First-principles data

- tetragonal Ba₂Sc₂Sb₂S (space group I4/mmm, #139): r2SCAN+rVV10 states at the Fermi level per eV per atom of its element (Ba 5d) 1.31, states at the Fermi level per eV per atom of its element (Sc 3d) 1.55, states at the Fermi level per eV per atom of its element (Sb 5s) 0.011, states at the Fermi level per eV per atom of its element (Sb 5p) 0.10, states at the Fermi level per eV per atom of its element (S 3p) 0.061